{"formula": "Rb2Au(HF2)F4", "sg": "I4/mmm, No. 139", "xc": "r²SCAN", "volume [Å³ per atom]": 16.1}
{"formula": "4H-SiC", "case": "complex of carbon-site fluorine and silicon-site germanium", "xc": "r²SCAN", "minimum computed energy of the pair at 3.61 Å relative to the pair at its shortest separation (total charge +3) [eV]": 0.22, "minimum computed energy of the pair at 3.62 Å relative to the pair at its shortest separation (total charge +3) [eV]": 0.21}
{"formula": "GaCrGeO6", "sg": "P4_2nm, No. 102", "xc": "r²SCAN+U", "resistivity–mean free path product along the worst axis [×10⁻¹⁶ Ω m²]": 336, "spin polarisation of the current [%]": 100}
{"formula": "YZr2Zn intermetallic", "sg": "P4mm, No. 99", "xc": "r²SCAN", "occupation n_4d per Y atom": 2.3, "occupied Y 4d band centre relative to E_F [eV]": -1.39, "occupation n_4d per Zr atom": 3.1, "occupied Zr 4d band centre relative to E_F [eV]": -1.38, "occupation n_3d per Zn atom": 9.9, "occupied Zn 3d band centre relative to E_F [eV]": -7.29}
{"formula": "Ca6CuAg5 intermetallic", "sg": "Cmmm, No. 65", "xc": "r²SCAN", "occupation n_3d per Cu atom": 9.9, "occupied Cu 3d band centre relative to E_F [eV]": -2.73, "occupation n_4d per Ag atom": 9.9, "occupied Ag 4d band centre relative to E_F [eV]": -5.07}
{"formula": "calcium manganese oxide Ca3MnO4", "sg": "Cmmm, No. 65", "xc": "r²SCAN+U", "mean Mn spin moment together with the spin it induces in its surroundings [μB]": 5}
{"formula": "barium holmium indium selenide Ba2HoInSe5", "sg": "Cmc2_1, No. 36", "xc": "r²SCAN+rVV10 and r²SCAN", "11 component of the elastic stiffness tensor in Voigt notation [GPa]": 90.4, "12 component of the elastic stiffness tensor in Voigt notation [GPa]": 23.5, "13 component of the elastic stiffness tensor in Voigt notation [GPa]": 32.6, "22 component of the elastic stiffness tensor in Voigt notation [GPa]": 55.4, "23 component of the elastic stiffness tensor in Voigt notation [GPa]": 28.3, "33 component of the elastic stiffness tensor in Voigt notation [GPa]": 62.3}
{"formula": "low clinoenstatite MgSiO3", "xc": "HSE06", "calculated E_g (direct) [eV]": 6.72, "measured": "MgSiO3 (enstatite, Pbca): band gap 8.8 eV (300 K, normal-incidence specular reflectance)"}
{"formula": "Ag2HgSnTe3S", "sg": "Cm, No. 8", "case": "tin vacancy", "xc": "r²SCAN+rVV10 with HSE06 band edges", "double donor level (2+/+) above E_v [eV]": 0.32, "double donor level (2+/+) below E_c [eV]": 0.24, "donor level (+/0) above E_v [eV]": 0.32, "donor level (+/0) below E_c [eV]": 0.23}
{"formula": "La3MnGaS7", "sg": "P63", "case": "at 300 K", "xc": "r²SCAN", "percentage ratio of third-order to harmonic forces under classical thermal sampling": 18, "percent 4-phonon contribution to τ⁻¹ of heat-carrying phonons": 7, "off-diagonal contribution to lattice thermal conductivity in percent": 13}
{"formula": "wurtzite ZnS", "sg": "P6_3mc, No. 186", "case": "absolute temperature 300 K", "xc": "r²SCAN", "phonon thermal conductivity [W/m-K]": 37, "phonon thermal conductivity of the isotopically pure crystal [W/m-K]": 41, "lattice thermal conductivity at a crystallite size of 100 nm [W/m-K]": 11, "lattice thermal diffusivity [mm²/s]": 19, "heat capacity at constant volume (C_v) [MJ/(m³ K)]": 1.91, "heat-capacity-weighted anharmonic phonon linewidth as a percentage of frequency": 1.8, "measured": "ZnS (F-43m): thermal conductivity 27 W/(m K) (m-ZnS grade)"}
{"formula": "ordered Mg0.75Zn0.25S", "sg": "P-43m, No. 215", "case": "hole-type charge carriers", "xc": "r²SCAN + SOC", "thermoelectric power (TEP) at 900 K with doping of 1e+18 per cubic centimetre [μV K⁻¹]": 817, "thermoelectric power (TEP) at 900 K with doping of 1e+19 per cubic centimetre [μV K⁻¹]": 619, "thermoelectric power (TEP) at 900 K with doping of 1e+20 per cubic centimetre [μV K⁻¹]": 421, "thermoelectric power (TEP) at 900 K with doping of 1e+21 per cubic centimetre [μV K⁻¹]": 227}
{"formula": "neodymium tin sulfide Nd2SnS5", "sg": "Pbam, No. 55", "case": "absolute temperature 600 K", "xc": "r²SCAN", "median group velocity of heat-carrying phonons along the direction of highest thermal conductivity [km s⁻¹]": 2.0, "median lifetime of the phonons responsible for heat conduction along the easiest heat-flow direction [ps]": 2.5}
{"formula": "zirconium tungsten carbide ZrWC", "sg": "P-62m, No. 189", "xc": "PET-OMat-S (machine-learned potential)", "frequency of the lowest Γ-point optical mode (negative values denote imaginary frequencies) [cm⁻¹]": 78.79}
{"formula": "TiSn2 intermetallic", "sg": "Fddd, No. 70", "xc": "r²SCAN", "⟨q_Bader⟩(Ti) [e]": 1.00, "⟨q_Bader⟩(Sn) [e]": -0.50}
{"formula": "Ca2ScBiO6", "sg": "P21/c", "xc": "HISS", "calculated largest E_g near the Fermi energy [eV]": 4.462, "calculated highest occupied to lowest unoccupied eigenvalue gap [eV]": 4.462}
{"formula": "Ba6NaCd2In3", "sg": "Immm", "xc": "PET-MAD-S 1.6 (machine-learned potential)", "incompressibility [GPa]": 23}
{"formula": "ordered AlSb0.5As0.5", "sg": "P-4m2, No. 115", "case": "antisite antimony on the arsenic sublattice, growth conditions giving the lowest defect formation energy", "xc": "r²SCAN+rVV10 with HSE06 band edges", "E_form (E_F at midgap) [eV]": -0.02}
{"formula": "ReF6", "sg": "R-3", "xc": "rVV10", "volume [Å³ per atom]": 13.9}
{"formula": "Ac6SbO12", "sg": "R-3, No. 148", "xc": "r²SCAN", "saturation magnetization [T]": 0.035, "spin polarization P at the Fermi energy [%]": -94}
{"formula": "W2IrRu intermetallic", "sg": "P4/mmm, No. 123", "xc": "PET-OMat-S (machine-learned potential)", "frequency of the lowest Γ-point optical mode (negative values denote imaginary frequencies) [cm⁻¹]": 102.7}
{"formula": "Cu2ZnSiTe2Se2", "sg": "C2", "xc": "r²SCAN", "largest electro-optic tensor element r_ij [pm/V]": 6.52, "largest product of the cubed refractive index and the Pockels coefficient [pm/V]": 199, "max. EO figure of merit n³r/ε_r (ε_r parallel to the field) [pm/V]": 16.8}
{"formula": "zinc-blende GaAs", "case": "Ga(2p) photoemission peak, reference: gallium, in space group 64", "xc": "r²SCAN", "core-electron binding energy (CEBE) measured from the VB top [eV]": 1116.65, "ΔBE [eV]": 0.25, "initial-state BE shift [eV]": -0.32, "final-state part of the XPS binding energy shift [eV]": 0.56}
{"formula": "LaPt4Ag intermetallic", "sg": "F-43m, No. 216", "xc": "r²SCAN", "11 component of the elastic stiffness tensor in Voigt notation [GPa]": 241, "12 component of the elastic stiffness tensor in Voigt notation [GPa]": 135, "44 component of the elastic stiffness tensor in Voigt notation [GPa]": 76.6}